Computed values

crystal, space group, theory, result
rock-salt RbF, Fm-3m, SevenNet-l3i5 (machine-learned potential), unit cell volume 189.6 Å³; number of formula units Z 4
CoNiB, Fmmm, SevenNet-l3i5 (machine-learned potential), volume of the unit cell (Z = 8) 210.0 Å³